Calculated properties

Na3Ag3As2 [R-3m, no. 166] | DFT-HSE06 | computed minimum vertical gap between the valence and conduction bands: 0.99 eV | computed fundamental gap including spin–orbit effects: 0.65 eV
BaFeSi4O10 [P4/ncc, no. 130] | PBE0 | computed minimum vertical gap between the valence and conduction bands: 5.15 eV